According to lab measurements, Nb3Al (Pm-3n, A15) has a Sommerfeld coefficient of 36 mJ/(mol K²).